Calculated properties

[DFT-r2SCAN] LN-type zinc metastannate, (101̄4) slab (remark: may be polar): E_surf = 1.72 J m⁻²
[r²SCAN+rVV10] ScZr2NbFe8 [P-4m2], (113) surface: E_surf = 2.81 J m⁻²
[DFT-r2SCAN] cesium tetradecahydrononaborate [P1̄, #2], (010) slab, outermost layer H, subsurface BH₂: E_surf = 0.07 J m⁻²
[r²SCAN+rVV10] BaB₂S₄ [R3̄c, #167], (101̄4) slab, outermost layer S, subsurface Ba: E_surf = 0.43 J m⁻²
[DFT-r2SCAN] AlTi₂Hf [Cmcm, #63], (221) slab: E_surf = 1.96 J m⁻²
[DFT-r2SCAN] Li2BaMg(PO4)2 [P-3], (10-11) surface: E_surf = 0.84 J m⁻²
[DFT-r2SCAN] Ra3Sn [Pnma], (031) surface: E_surf = 0.36 J m⁻²
[DFT-r2SCAN] Zn3(BO3)2 [P-1], (110) surface, ending in ZnO over Zn2O3: E_surf = 0.52 J m⁻²